Computed values

According to r2SCAN, ScPd2Zn intermetallic (No. 139) has a cell volume (8 atoms) of 124.8 Å³ and a volume per atom of 15.60 Å³. According to r2SCAN, Pr5Pb2Bi2 intermetallic (No. 64) has a unit cell volume (36 atoms) of 1206 Å³. According to PBEsol, lead magnesium iron hydride (PbMgFeH6) (No. 216) has a unit-cell volume (Z = 4) of 327.7 Å³ and a volume per atom of 9.103 Å³. According to PET-OMat-S (machine-learned potential), YBiO4 (I41/amd) has a cell volume (24 atoms) of 386.3 Å³.